hexagonal ZrFe4B [P6/mmm] / r2SCAN meta-GGA / E_above_hull: 140 meV/atom / atomization energy per atom: 5.27 eV per atom / total DOS at the Fermi energy: 0.53 per eV per atom / unrenormalised electronic heat capacity coefficient: 7.44 mJ/(mol K²) / volumetric mass density: 7.33 g/cc
tetragonal TiTaMn2 [P4/mmm] / r2SCAN meta-GGA / E_above_hull: 9 meV/atom / atomization energy per atom: 4.90 eV per atom / total DOS at the Fermi energy: 0.54 per eV per atom / unrenormalised electronic heat capacity coefficient: 5.08 mJ/(mol K²) / volumetric mass density: 10.29 g/cc / SOC-corrected formation energy: -0.130 eV per atom
orthorhombic La2Pt9Al16 [Immm] / r2SCAN meta-GGA / E_above_hull: 0.0 meV/atom / atomization energy per atom: 5.39 eV per atom / total DOS at the Fermi energy: 0.24 per eV per atom / unrenormalised electronic heat capacity coefficient: 15.4 mJ/(mol K²) / volumetric mass density: 8.96 g/cc / SOC-corrected formation energy: -1.067 eV per atom
tetragonal Zn2SnTe4 [P-42m] / r²SCAN+rVV10 / E_above_hull: 30 meV/atom / atomization energy per atom: 2.77 eV per atom / total DOS at the Fermi energy: 0.005 per eV per atom / unrenormalised electronic heat capacity coefficient: 0.077 mJ/(mol K²) / volumetric mass density: 5.73 g/cc / SOC-corrected formation energy: -0.353 eV per atom
hexagonal CoNi3 [P-6m2], (0001) biaxial strain, ε = +0.5% / PBEsol+DMFT / Sommerfeld parameter γ: 72.88 mJ/(mol K²)
TiVGe [P4/nmm] / PBEsol+DMFT / Sommerfeld parameter γ: 5.697 mJ/(mol K²)
Sc2MoRu5B2 [P4/mbm] / r2SCAN meta-GGA / E_above_hull: 0.0 meV/atom / atomization energy per atom: 6.30 eV per atom / total DOS at the Fermi energy: 0.57 per eV per atom / unrenormalised electronic heat capacity coefficient: 13.5 mJ/(mol K²) / volumetric mass density: 8.88 g/cc
Sc2TiN3 [I4/mmm] / PET-MAD corrected by r²SCAN, by thermodynamic integration / heat of fusion by a potential corrected by DFT: 326.4 kJ/mol / volume change on melting (DFT-corrected potential): 24.7 % / T_m: 3297 K